Zr2TiNi4Sb4 (space group Pm) by DFT (r2SCAN) -> computed band gap 0.0 eV
ZnAl2Se2S2 (space group C2) by hybrid DFT (HSE06) -> computed band gap 3.5 eV